Computed values

| formula | symmetry | method | remark | result |
|---|---|---|---|---|
| tetragonal Ca4BiTe2Br | I4/mmm | HSE06 | - | unit cell volume (Z = 2) 518.9 Å³ |
| Mn2Al | I4/mmm | r2SCAN+rVV10 | - | cell volume V (Z = 2) 79.98 Å³; volume per atom 13.33 Å³ |
| hexagonal HfCuSi | P63/mmc | OFR2 | - | unit cell volume (Z = 2) 90.13 Å³ |
| trigonal CoAg6Sn | P31m | r²SCAN | - | unit cell volume (Z = 9) 1253 Å³ |
| rhombohedral CuPd4O8 | R3m | r²SCAN | - | unit cell volume (hexagonal axes, 39 atoms) 481.7 Å³ |
| Hf2VMoSi2 | P-4m2 | r²SCAN | - | unit cell volume (Z = 1) 97.32 Å³ |
| Hf4SiC2S | P-6m2 | BEEF-vdW | - | volume of the unit cell 122.1 Å³; number of formula units Z 1 |
| orthorhombic CaCu6Au6 | Immm | r²SCAN | - | unit-cell volume (Z = 2) 405.1 Å³ |
| tetragonal ZrFe2Ir4Pt | I4/mmm | r²SCAN | - | cell volume 232.6 Å³; number of formula units Z 2; volume per atom 14.54 Å³ |
| tetragonal Mg3ZnO4 | P4/mmm | PBEsol | - | cell volume (8 atoms) 75.63 Å³; volume per atom 9.454 Å³ |
| orthorhombic LiIr3 | Imm2 | r²SCAN | - | unit cell volume 108.7 Å³; number of formula units Z 2 |
| Cd2GeSe4 | I-42m | PBEsol | - | cell volume V 385.0 Å³; number of atoms in the cell 14 |
| β-SeO2 | Pmc21 | PET-OMat-S+D3(BJ) (machine-learned potential) | - | volume of the conventional unit cell 175.6 Å³; number of atoms in the cell 12 |
| monoclinic Mo2S3Se | Pm | r2SCAN+D3(BJ) | - | volume of the conventional unit cell 110.8 Å³; number of atoms in the cell 6; volume per atom 18.46 Å³ |
| orthorhombic Rb2K2BaAs2 | Pnma | r2SCAN+rVV10 | - | cell volume (Z = 4) 1159 Å³ |
| Na3SeH | Pm-3m | rSCAN | - | unit cell volume (Z = 1) 91.09 Å³ |
| cubic MnZn | Pm-3m | LDA | - | cell volume (2 atoms) 24.32 Å³; volume per atom 12.16 Å³ |
| La4AsPI4 | C2/m | HSE06+D3(BJ) | - | cell volume (Z = 2) 675.0 Å³ |
| tetragonal ScRh2CuB | P4/mmm | MS0 | doubtful: the cell isn't fully relaxed | unit cell volume (5 atoms) 66.65 Å³ |
| Mg4CdHgCu2Se8 | Pm | PET-MAD-S 1.6 (machine-learned potential) | - | cell volume 406.6 Å³; number of formula units Z 1; volume per atom 25.41 Å³ |
| monoclinic ZnGeAsP | Cc | r²SCAN | - | volume of the unit cell 338.7 Å³; number of formula units Z 4 |
| Mo2Ru3Ag2Rh | Amm2 | PET-OMat-S (machine-learned potential) | - | unit-cell volume (16 atoms) 241.4 Å³ |
| orthorhombic WRh2 | Immm | PET-OMat-S (machine-learned potential) | - | volume of the unit cell (6 atoms) 87.90 Å³ |
| hexagonal TlTaS3 | P63mc | r²SCAN | - | unit cell volume 253.5 Å³; number of atoms in the cell 10 |